Calculated properties

crystal  symmetry  functional  result
Si$_{16}$C$_{15}$N  I$\bar{4}$3m  r2SCAN meta-GGA  conventional cell volume 656.0 Å³; number of atoms in the cell 64
Ti$_2$TaC$_2$Si  P$\bar{6}$m2  DFT-LDA  conventional cell volume (Z = 2) 141.4 Å³; volume per atom 11.78 Å³
3R-MoSe2  R3m  MACE-MPA-0+D3(BJ) (machine-learned potential)  conventional cell volume (hexagonal axes) 181.7 Å³; number of formula units Z 3
W$_5$TaB$_2$H  Amm2  r2SCAN meta-GGA  conventional cell volume 218.7 Å³; number of atoms in the cell 18